1. AcHg2 (space group P6/mmm): r²SCAN modulus of rigidity (G) 24 GPa, Young's modulus 62 GPa
2. K3BiAs6Se12 (space group P-3): r2SCAN+rVV10 modulus of rigidity (G) 11.8 GPa, Young's modulus 29.4 GPa, transverse contraction ratio 0.25, density ρ 4.56 g/cm³, B 17.9 GPa, A_U 0.78
3. FeSi5O12 (space group P2): r2SCAN+U modulus of rigidity (G) 32 GPa, Young's modulus 73 GPa
4. Ca8Pt2Ag (space group Cm): r²SCAN modulus of rigidity (G) 10.2 GPa, Young's modulus 27.4 GPa, transverse contraction ratio 0.34, density ρ 4.01 g/cm³, B 27.7 GPa
5. KMo3Se3 (space group P63/m): r²SCAN modulus of rigidity (G) 20.4 GPa, Young's modulus 51.4 GPa, transverse contraction ratio 0.26, density ρ 5.71 g/cm³, B 26.5 GPa, A_U 5.0
6. TaWN2 (space group P-6m2): GGA-PBEsol modulus of rigidity (G) 210 GPa, Young's modulus 532 GPa
7. ZrV10O16 (space group C222): r2SCAN+U modulus of rigidity (G) 54 GPa, Young's modulus 145 GPa
8. Bi2FeAlO6 (space group R3): r2SCAN+U modulus of rigidity (G) 52.1 GPa, Young's modulus 137 GPa, transverse contraction ratio 0.31, density ρ 8.34 g/cm³, B 116 GPa, A_U 2.9